Computed values

Within HSE06 hybrid DFT, BiV5O10 in C2/m is found to have a calculated band gap with spin-orbit coupling of 0.93 eV.

Within HSE06+D3, PoTe$_{2}$ in P$\bar{3}$m1, no. 164 (remark: without spin-orbit coupling) is found to have a calculated band gap of 0.5 eV.

Within r2SCAN meta-GGA, Ca$_{2}$Cu(AsO$_{4}$)$_{2}$·2H$_{2}$O in P2$_{1}$/c, no. 14 is found to have a volume of 11 Å³ per atom.

Within PET-OMat-S (machine-learned potential), YSiGe in P$\bar{6}$m2, no. 187 (P$\bar{6}$m2-ordered, unlike-pair fraction 33%) is found to have a volume of 21 Å³ per atom.

A dilute Sb dopant in Co$_{3}$Sc$_{2}$Ge$_{5}$ in Cmc2$_{1}$, no. 36 was studied in r2SCAN meta-GGA, where its heat of solution of Sb equals -0.09 eV, its heat of solution of Sb at saturation equals 0.25 eV and its change of volume by one atom of Sb equals 6.0 Å³.

Within r2SCAN meta-GGA, ScMnKS$_{3}$ in Cmcm, no. 63 is found to have a magnetic moment of 0.0 μB per atom.

Within r2SCAN+U shifted to the HSE06 gap, Mn$_{4}$MgSi$_{8}$O$_{22}$ in P$\bar{1}$, no. 2 is found to have a refractive index at long wavelengths of 1.85, an electronic permittivity of 3.44, a birefringence at long wavelengths of 0.428, a birefringence at 589 nm of 1.458 and an onset of direct absorption at 1 per μm of 1.59 eV.

SnNiTe$_{4}$ in P2/m, no. 10 was studied in HSE06 hybrid DFT, where its calculated band gap equals 0.0 eV.

Y$_{2}$CeCs$_{3}$Te$_{6}$ in C2/m, no. 12 was studied in r2SCAN+rVV10, where its sizes of spin moments (with spin-orbit coupling, Ce) equals 1.03 μB and its net spin moment (with spin-orbit coupling) equals 0.99 μB per formula unit.

RuAg$_{3}$Cl$_{6}$ in P$\bar{3}$1c, no. 163 was studied in r2SCAN+rVV10, where its density equals 4.88 g/cm³, its energy above competing phases equals 31 meV/atom and its cohesive energy equals 3.11 eV/atom.

Within r2SCAN+rVV10, VCu$_{2}$KBr$_{8}$ in P$\bar{1}$, no. 2 is found to have a magnetic moment of 0.0 μB per atom.

Within r2SCAN meta-GGA, Mn2IrS4 in P4122 is found to have a rms displacement along one axis at 0 K (Mn) of 0.046 Å, a rms displacement along one axis at 0 K (Ir) of 0.029 Å and a rms displacement along one axis at 0 K (S) of 0.048 Å.

Within r2SCAN meta-GGA, Ca3ZnON2 in P4/mmm is found to have a nearest neighbours (Zn–N) of 1.82 Å, a nearest neighbours (Ca–O) of 2.29 Å and a nearest neighbours (Ca–N) of 2.48 Å.

Cl on S's site in 2H-MoS2 in P63/mmc (in the growth that favours it most) was studied in r2SCAN+rVV10 with HSE06 band edges (remark: further charges may be stable; The perfect crystal gains by a distortion that a defect or a carrier set off in another calculation, so it is probably unstable at 0 K, and these numbers are for the undistorted form), where its formation energy with Fermi level at valence band top (charge +1) equals 0.52 eV and its formation energy with Fermi level at valence band top (charge -1) equals 2.99 eV.

Within r2SCAN shifted to the HSE06 gap, Tl-1212 Cu$_{2}$PrBa$_{2}$TlO$_{7}$ (remark: 4f levels left out) is found to have a calculated onset above band gap of 0.00 eV, an onset of direct absorption at 10 per μm of 2.94 eV, a direct absorption at 589 nm of 0.00 per μm and an efficiency of an ideal solar cell 0.5 μm thick by direct absorption of 13.9 %.

Within r2SCAN+rVV10 shifted to the HSE06 gap, C14H11EuN2O11 in P-1 is found to have an onset of direct absorption at 1 per μm of 2.89 eV, a calculated onset above band gap of 0.02 eV, a direct absorption at 589 nm of 0.00 per μm and an efficiency of an ideal solar cell 0.5 μm thick by direct absorption of 5.4 %.